DFT results

When AsCs<sub>2</sub>F<sub>6</sub>K (Fm-3m, no. 225) is calculated with HSE06 hybrid DFT, the net moment per formula unit is 0.00 μB.
We ran WC on intermetallic Pd<sub>6</sub>NiAg (P4/mmm, no. 123) (remark: doubtful) and found that its net moment per formula unit is 1.33 μB.
We ran r2SCAN meta-GGA on AgCoF<sub>6</sub> (silver cobalt fluoride) (P-1, no. 2) and found that its net moment per formula unit is 2.0 μB.
When MnNbAs<sub>2</sub> (manganese niobium arsenide) (P-3m1, no. 164) is calculated with GGA-PBEsol (remark: another spin order may be lower), the net moment per formula unit is 3.07 μB.